CsTiP2O7 (P2_1/c) by r2SCAN+U => average spin moment per Ti atom including induced moments 1 Bohr magnetons
CaMn2O6 (C2/m) by DFT (r2SCAN) => average spin moment per Mn atom including induced moments 2.13 Bohr magnetons